Calculated properties

Task: estimate the GW (G0W0 from r2SCAN) result for ZnCu₂SiTeSe₃ (space group No. 8).
Answer: QP weight at the VBM 0.72 and quasiparticle residue at the bottom of the conduction band 0.77

Q: What does GW (G0W0 from HSE06) give for SnHgCu₂Te₃Se (space group No. 8)?
A: The QP weight at the VBM is 0.72 and the quasiparticle residue at the bottom of the conduction band is 0.75.

Q: What does GW (G0W0 from HSE06) give for RhVAs (space group No. 62)?
A: The QP weight at the VBM is 0.72 and the quasiparticle residue at the bottom of the conduction band is 0.73.

Q: What does GW (G0W0 from HSE06) give for In₃CuP₂S₂ (space group No. 115)?
A: The QP weight at the VBM is 0.74 and the quasiparticle residue at the bottom of the conduction band is 0.80.

Task: estimate the GW (G0W0 from r2SCAN) result for CdBaSbF (space group No. 129).
Answer: QP weight at the VBM 0.78, quasiparticle residue at the bottom of the conduction band 0.80, calculated E_gap with SO coupling 0.87 eV and calculated lowest direct bandgap including spin-orbit interaction 0.87 eV